Computed values

With DFT (LDA), we obtain for Pb2Si2CGe3 [Cmm2, #35] a cell volume of 703.5 Å³ and a number of formula units Z of 4.
Calculations on Sc5Te4Se4 [C2/m, #12] with r²SCAN+rVV10 yield a cell volume V of 2126 Å³ and a number of atoms in the cell of 78.
Calculations on Mn2VO5 [C2/c, #15] with DFT-r2SCAN yield a unit cell volume (Z = 4) of 389.1 Å³ and a volume per atom of 12.16 Å³.
With MACE-MPA-0 (machine-learned potential), we obtain for Ba3Mg3Sb2AsH3 [R3, #146] a cell volume V (hexagonal axes, 36 atoms) of 889.1 Å³.
With optB88-vdW, we obtain for Zn2GeSiAs4 [I-4, #82] a unit-cell volume (16 atoms) of 371.9 Å³ and a volume per atom of 23.24 Å³.
Calculations on URu2Si2 [I4/mmm, #139] with DFT-r2SCAN yield a unit cell volume of 165.7 Å³ and a number of atoms in the cell of 10.
Calculations on TiFeSb [F-43m] with DFT-r2SCAN yield a cell volume V of 216.0 Å³ and a number of formula units Z of 4.
With DFT-PBEsol, we obtain for Sc3Co [C2/m, #12] a cell volume V (Z = 4) of 312.0 Å³.
Calculations on Ti3Nb2V2N7 [R3m, #160] with SevenNet-l3i5 (machine-learned potential) yield a unit cell volume (hexagonal axes, Z = 3) of 409.6 Å³.
With DFT (LDA), we obtain for Ti2SSe3 [P3m1] a unit cell volume (6 atoms) of 115.3 Å³ and a volume per atom of 19.22 Å³.
With DFT-PBE, we obtain for B2AlN3 [R3, #146] a cell volume (hexagonal axes, 36 atoms) of 270.2 Å³.
Calculations on TiMoPt2Ni2 [C2/m, #12] with DFT-PBE yield a unit cell volume of 168.8 Å³ and a number of atoms in the cell of 12.
Calculations on In3GaAlP5 [Imm2] with SevenNet-0 (machine-learned potential) yield a cell volume of 480.4 Å³ and a number of atoms in the cell of 20.
Calculations on WNi7 [P-6m2, #187] with DFT-HSE06 yield a unit cell volume of 88.01 Å³ and a number of atoms in the cell of 8.
With DFT-r2SCAN, we obtain for NaLiClI [Cc, #9] a cell volume V of 486.7 Å³ and a number of formula units Z of 4.
With DFT-r2SCAN, we obtain for LaMg2PtGa [I4mm, #107] a volume of the conventional unit cell (Z = 2) of 221.4 Å³ and a volume per atom of 22.14 Å³.
Calculations on ScRhNiCd [F-43m, #216] with DFT-PBEsol yield a unit cell volume of 246.5 Å³ and a number of atoms in the cell of 16.
With r²SCAN+rVV10, we obtain for K2LiAs [Cmcm, #63] a volume of the conventional unit cell (Z = 4) of 476.6 Å³.
Calculations on C8H6Se2 [P2_1/c, #14] with r²SCAN+rVV10 yield a volume of the conventional unit cell of 382.8 Å³, a number of formula units Z of 2 and a volume per atom of 11.96 Å³.
Calculations on KV3Si2O9 [P6_3/mmc, #194] with r²SCAN+U yield a cell volume (Z = 2) of 380.1 Å³.
Calculations on Mg2Au4Se5S3 [P1, #1] with PET-OMat-S (machine-learned potential) yield a unit-cell volume of 304.8 Å³ and a number of formula units Z of 1.
With PET-MAD-S 1.6 (machine-learned potential), we obtain for Ca2BiCl [P3m1] a volume of the unit cell (4 atoms) of 139.9 Å³.
With DFT-r2SCAN, we obtain for RhO2 [P42/mnm] a volume of the unit cell of 62.40 Å³ and a number of formula units Z of 2.
With TM, we obtain for SrLa2YRu [P4/mmm, #123] a volume of the unit cell (5 atoms) of 175.9 Å³.
Calculations on CaC2O4 [Pmna] with DFT-r2SCAN yield a unit cell volume (Z = 4) of 437.1 Å³.
With DFT-r2SCAN, we obtain for Zr2O3Se [P-3m1, #164] a unit cell volume of 177.0 Å³ and a number of atoms in the cell of 12.
Calculations on Hf2N2Se [P6_3/mmc, #194] with optB86b-vdW yield a cell volume V (10 atoms) of 148.3 Å³.
With DFT-PBEsol, we obtain for MgCd3Zn2Te6 [Cm] a unit cell volume of 759.7 Å³ and a number of atoms in the cell of 24.
With r²SCAN+U, we obtain for Ca8La8Co7PdNb8O48 [P1, #1] a volume of the unit cell of 1001 Å³ and a number of formula units Z of 1.
With r²SCAN+rVV10, we obtain for AuAlSe2 [P42/m] a unit-cell volume of 219.8 Å³ and a number of formula units Z of 2.
With DFT-HSE06, we obtain for Mo2NbSi2 [P4/mbm, #127] a volume of the conventional unit cell (10 atoms) of 145.9 Å³.
Calculations on ThSb2 [P4/nmm, #129] with PET-MAD-S 1.6 (machine-learned potential) yield a unit cell volume (Z = 2) of 176.1 Å³.